First-principles data

r²SCAN+D3(BJ) run on ordered Cd0.5Zn0.5Se (Amm2) finished: density of states within about 0.2 eV of the Fermi energy = 0.086 states/eV per atom